| formula | theory | remark | result | measured |
|---|---|---|---|---|
| P4mm BaTiO3(100) on P4/nmm LaOF(001), fit 4 | r2SCAN+rVV10 with HSE06 band edges | - | band offset VBM(BaTiO₃) − VBM(LaOF) 0.260 eV; band offset CBM(BaTiO₃) − CBM(LaOF) -2.85 eV | - |
| PbTe (100) grown on KBr (100) | r2SCAN+rVV10 with HSE06 band edges | - | band offset VBM(PbTe) − VBM(KBr) 2.59 eV; band offset CBM(PbTe) − CBM(KBr) -2.54 eV | - |
| GdGaO₃ (001) grown on Ba₃As₂O₈ (011̄2) | r2SCAN+rVV10 with HSE06 band edges | 4f levels left out | band offset VBM(GdGaO₃) − VBM(Ba₃As₂O₈) 0.794 eV; band offset CBM(GdGaO₃) − CBM(Ba₃As₂O₈) 0.349 eV | - |
| Cu₂SiSe₃ (010) grown on NaInSe₂ (101̄4) | r2SCAN+rVV10 with HSE06 band edges | - | band offset VBM(Cu₂SiSe₃) − VBM(NaInSe₂) 1.23 eV; band offset CBM(Cu₂SiSe₃) − CBM(NaInSe₂) 0.86 eV | - |
| In₂O₃ (110) grown on LiTa₃O₈ (110) | r2SCAN+rVV10 with HSE06 band edges | - | band offset VBM(In₂O₃) − VBM(LiTa₃O₈) 0.05 eV; band offset CBM(In₂O₃) − CBM(LiTa₃O₈) -2.26 eV | - |
| TeO₂ (110) grown on MgGeO₃ (111̄) | r2SCAN+rVV10 with HSE06 band edges | - | band offset VBM(TeO₂) − VBM(MgGeO₃) 0.54 eV; band offset CBM(TeO₂) − CBM(MgGeO₃) 0.08 eV | - |
| Rb₂HgO₂ (001) grown on tetragonal BaTiO₃ (100) | r2SCAN+rVV10 with HSE06 band edges | - | band offset VBM(Rb₂HgO₂) − VBM(BaTiO₃) -0.871 eV; band offset CBM(Rb₂HgO₂) − CBM(BaTiO₃) -0.762 eV | - |
| InAs (100) grown on SnS₂ (0001) | r2SCAN+rVV10 with HSE06 band edges | - | band offset VBM(InAs) − VBM(SnS₂) 2.06 eV; band offset CBM(InAs) − CBM(SnS₂) 0.0716 eV | - |
| Pnnm RuSb2(110) on F-43m TaRuSb(110) | r2SCAN+rVV10 with HSE06 band edges | - | band offset VBM(RuSb₂) − VBM(TaRuSb) 0.08 eV; band offset CBM(RuSb₂) − CBM(TaRuSb) -0.65 eV | - |
| Ca₂ZnN₂ (001) grown on GaAs (100) | r2SCAN+rVV10 with HSE06 band edges | - | band offset VBM(Ca₂ZnN₂) − VBM(GaAs) -0.587 eV; band offset CBM(Ca₂ZnN₂) − CBM(GaAs) -0.294 eV | - |
| I-42d CuInSe2(110) on F-43m CdS(110) | r2SCAN+rVV10 with HSE06 band edges | - | band offset VBM(CuInSe₂) − VBM(CdS) 1.14 eV; band offset CBM(CuInSe₂) − CBM(CdS) -0.230 eV | the interface of CdS with CuInSe2: valence band offset = 0.8 eV (CuInSe2's edge is the higher, film, Cu-poor polycrystalline CuInSe2, chemical-bath CdS, S/Se intermixed interface, photoelectron spectroscopy); the interface of CdS with CuInSe2 (chalcopyrite): conduction band offset = 0.7 eV (in size, single crystal, (011) face, 298 K, CdS deposited at room temperature, non-reactive interface, photoelectron spectroscopy) |
| SrP (101̄0) grown on TaON (111) | r2SCAN+rVV10 with HSE06 band edges | - | band offset VBM(SrP) − VBM(TaON) 2.02 eV; band offset CBM(SrP) − CBM(TaON) 0.0751 eV | - |